Simulation summary

Calculations on NaRuO3 in R-3, No. 148 with DFT-r2SCAN yield a density-of-states mass of conduction electrons of 17 m_0, a NC (300 K) of 1.7e+21 per cm³, a CB1–CB2 separation within the CBM spin channel of 0.02 eV, a hole effective mass of 1.6 m_0, a m*_DOS,h of 4.6 m_0 and a VB effective density of states at 300 K of 2.5e+20 per cm³.